r2SCAN+rVV10 predicts that BTe (space group R-3m, No. 166) (600 K) has a κ_ph of 25 W m⁻¹ K⁻¹, a lattice contribution to thermal conductivity in the isotopically pure limit of 31 W m⁻¹ K⁻¹, a lattice thermal conductivity of a polycrystal with 100 nm grains of 14 W m⁻¹ K⁻¹, a thermal diffusivity α (lattice only) of 14 mm²/s, an isochoric heat capacity per unit volume of 1.84 MJ/(m³ K) and an anharmonic phonon line width in % of frequency (heat-capacity-weighted average) of 1.1.
r2SCAN+rVV10 predicts that In2Rb2As2O (space group C2/m, No. 12) (300 K) has a κ_lat (a axis) of 2.5 W m⁻¹ K⁻¹, a phonon thermal conductivity along b of 2.5 W m⁻¹ K⁻¹ and a phonon thermal conductivity parallel to c of 1.2 W m⁻¹ K⁻¹.
r²SCAN gives WTeO6 (space group R-3, No. 148) (600 K) a κ_ph of 13 W m⁻¹ K⁻¹, a lattice contribution to thermal conductivity in the isotopically pure limit of 13 W m⁻¹ K⁻¹, a lattice thermal conductivity of a polycrystal with 100 nm grains of 9.8 W m⁻¹ K⁻¹, a thermal diffusivity α (lattice only) of 4.2 mm²/s, an isochoric heat capacity per unit volume of 3.09 MJ/(m³ K) and an anharmonic phonon line width in % of frequency (heat-capacity-weighted average) of 2.9.
r2SCAN+rVV10 gives GaInMgSe4 (space group I-4, No. 82) (300 K) a κ_ph of 5.1 W m⁻¹ K⁻¹, a lattice contribution to thermal conductivity in the isotopically pure limit of 5.2 W m⁻¹ K⁻¹, a lattice thermal conductivity of a polycrystal with 100 nm grains of 2.7 W m⁻¹ K⁻¹, a thermal diffusivity α (lattice only) of 3.5 mm²/s, an isochoric heat capacity per unit volume of 1.45 MJ/(m³ K) and an anharmonic phonon line width in % of frequency (heat-capacity-weighted average) of 0.97.
r²SCAN gives SrZn(SO4)2 (space group R-3) (at 300 K) a κ_lat (a axis) of 2.0 W m⁻¹ K⁻¹, a phonon thermal conductivity along b of 2.0 W m⁻¹ K⁻¹ and a phonon thermal conductivity parallel to c of 1.6 W m⁻¹ K⁻¹.
r2SCAN+rVV10 gives Ga2S3 (space group Cmc21, No. 36) (600 K) a κ_ph of 1.5 W m⁻¹ K⁻¹, a lattice contribution to thermal conductivity in the isotopically pure limit of 1.5 W m⁻¹ K⁻¹, a lattice thermal conductivity of a polycrystal with 100 nm grains of 1.2 W m⁻¹ K⁻¹, a thermal diffusivity α (lattice only) of 0.76 mm²/s, an isochoric heat capacity per unit volume of 2.01 MJ/(m³ K) and an anharmonic phonon line width in % of frequency (heat-capacity-weighted average) of 7.5.
r2SCAN+rVV10 gives ScBiTe3 (space group R3m, No. 160) (300 K) a κ_ph of 2.3 W m⁻¹ K⁻¹, a lattice contribution to thermal conductivity in the isotopically pure limit of 2.4 W m⁻¹ K⁻¹, a lattice thermal conductivity of a polycrystal with 100 nm grains of 1.5 W m⁻¹ K⁻¹, a thermal diffusivity α (lattice only) of 1.9 mm²/s, an isochoric heat capacity per unit volume of 1.25 MJ/(m³ K) and an anharmonic phonon line width in % of frequency (heat-capacity-weighted average) of 1.8.
r2SCAN+rVV10 predicts that CeLa3Rb4Se8 (space group R-3m, No. 166) (300 K) has a κ_lat (a axis) of 3.5 W m⁻¹ K⁻¹, a phonon thermal conductivity along b of 3.5 W m⁻¹ K⁻¹ and a phonon thermal conductivity parallel to c of 2.0 W m⁻¹ K⁻¹.